First-principles data

With HSE06, we obtain for MgCoF6 (R-3) a calculated band gap of 3.68 eV.

With r²SCAN+rVV10 with HSE06 band edges, we obtain for antisite Ga on the Al sublattice in ordered Ga$_{0.5}$Al$_{0.5}$Sb (P$\bar{4}$m2) (Δμ at the growth limit of lowest defect ΔH$_{f}$) a formation energy with Fermi level in mid gap of -0.03 eV.